Calculations on orthorhombic Mg5Ag6Sn (No. 65) with r2SCAN yield a states at the Fermi level of 0.22 per eV per atom.

Calculations on antisite Ag on the Mg sublattice in tetragonal AgMg2AlTe4 (No. 121) with r2SCAN+rVV10 with HSE06 band edges (remark: further charges may be stable) yield a transition level above valence band (0/-1) of 0.66 eV and a transition level below conduction band (0/-1) of 2.02 eV.

Calculations on Sr4CaS5 (I4/mmm) with r2SCAN+rVV10 yield an elastic constant (C11) of 102 GPa, an elastic constant (C12) of 45.4 GPa, an elastic constant (C13) of 19.2 GPa, an elastic constant (C33) of 129 GPa, an elastic constant (C44) of 28.6 GPa and an elastic constant (C66) of 54.8 GPa.

With r2SCAN shifted to the HSE06 gap, we obtain for tetragonal Rb3TiF7 (No. 127) an onset of direct absorption at 1 per μm of 5.34 eV, a theoretical onset above band gap of 0.05 eV, an onset of direct absorption at 10 per μm of 7.42 eV, a direct absorption at 589 nm of 0.00 per μm and an efficiency of an ideal solar cell 0.5 μm thick by direct absorption of 0.0 %.

Calculations on monoclinic AgHf2Se4 (No. 10) with r2SCAN+rVV10 yield a density of 7.68 g/cm³, an energy above competing phases of 31 meV/atom, a cohesive energy of 5.20 eV/atom and a states at Fermi level of 0.10 per eV per atom.

Calculations on tetragonal K2NaBrF2 (No. 123) with r2SCAN yield an energy above hull of 33 meV/atom, a cohesive energy of 3.57 eV/atom and a density of 2.86 g/cm³.

Calculations on monoclinic Ac2SbH3 (No. 12) with r2SCAN yield a volume of 21.2 Å³/atom.

With r2SCAN, we obtain for tetragonal Hf(P2S6)2 (No. 88) (at a temperature of 300 K) a lattice thermal conductivity within one 100 nm grain (a) of 0.46 W/(m K), a lattice thermal conductivity within one 100 nm grain (b) of 0.46 W/(m K) and a lattice thermal conductivity within one 100 nm grain (c) of 0.79 W/(m K).

Calculations on orthorhombic Hf2ZrGaC (No. 63) with r2SCAN yield a density of 10.22 g/cm³, an energy above competing phases of 3 meV/atom, a cohesive energy of 6.55 eV/atom and a states at Fermi level of 0.50 per eV per atom.

With r2SCAN, we obtain for tetragonal Hf2VNi (No. 123) a net moment of 0.00 μB/atom.

Calculations on Au(001) on GaN(10−10) (wurtzite structure) with r2SCAN+rVV10 (remark: this method failed its lab check) yield a work of separation of 1.63 J/m², a work of adhesion (at most twice the metal's surface energy) of 1.63 J/m² and a contact angle of 80 degrees.

Calculations on tetragonal Zr2Pd2GaSb (No. 122) with r2SCAN yield a nearest neighbours (Zr–Pd) of 2.65 Å, a nearest neighbours (Pd–Ga) of 2.70 Å and a nearest neighbours (Pd–Sb) of 2.73 Å.

With r2SCAN+rVV10 with HSE06 band edges, we obtain for monolayer MoS2 stacked on monolayer WSe2 an electron barrier from the lower sheet into the upper of -0.633 eV.

Calculations on monoclinic CaLa2MoO6 (No. 14) with HSE06 yield an electronic permittivity of 4.48, a refractive index of 2.12, a birefringence of 0.040, a reflectance below the gap of 0.128 and an electronic polarisability of 18.0 Å³ per formula unit.

With r2SCAN, we obtain for monoclinic Ni5Rh2 (No. 15) an energy of formation of 0.03 eV/atom.

Calculations on monoclinic SrCa(O2)2 (No. 5) with r2SCAN yield an elastic constant (C44) of 47.7 GPa, an elastic constant (C55) of 48.9 GPa, an elastic constant (C66) of 32.8 GPa, an elastic constant (C15) of 3.3 GPa, an elastic constant (C25) of -13.1 GPa and an elastic constant (C35) of -4.1 GPa.

Calculations on tetragonal Ni5Cu (No. 123) with HSE06 yield an energy of formation of 0.01 eV/atom.

Calculations on orthorhombic Cs3RbBr4 (No. 65) (+3% strain along the [001] axis, no transverse cell relaxation) with PBEsol yield a lowest optical phonon at the zone centre (negative if imaginary) of 25.20 cm⁻¹, a mean electronic relative permittivity of 2.596 and a long-wavelength refractive index (mean over directions) of 1.611.

With BEEF-vdW, we obtain for tetragonal ZrTaC2 (No. 99) a density of states within about 0.4 eV of the Fermi level of 0.279 states/eV per atom.

With HSE06, we obtain for RbCrSbCl6 (C2) a theoretical least direct gap of 3.40 eV and a theoretical band gap with spin-orbit coupling of 3.37 eV.

With HSE06 + SOC, we obtain for AlP0.4375Sb0.5625/InP on InP(110) an electron barrier from the first layer into the second of -0.456 eV, a hole barrier from the first layer into the second of 0.420 eV, a theoretical first layer's gap of 1.420 eV and a theoretical second layer's gap of 1.384 eV.

With r2SCAN+U, we obtain for KFeAsF6 (C2) an energy above hull of 119 meV/atom and a density of 3.18 g/cm³.

Calculations on cubic zinc hexafluorotitanate (No. 225) with SevenNet-0+D3(BJ) (machine-learned potential) yield a lowest optical phonon at the zone centre (negative if imaginary) of -54.38 cm⁻¹.

Calculations on orthorhombic AgCdAsO4 (No. 43) with r2SCAN yield a quadrupole coupling size (As) of 23.1 MHz and a highest NQR line (As) of 11.6 MHz.